## Fe-Co-Ga compound FeCo2Ga4 (space group I4/mmm), neutral Fe antisite on the Ga site (Fe_Ga), 28-atom cell
BEEF-vdW results
remark: doubtful
density of states within about 0.4 eV of the Fermi level: 0.561 states/eV per atom
spin polarisation near the Fermi level: -5.55 %
net spin moment of the cell: 5.494 μB
largest spin moment on one atom: 2.848 μB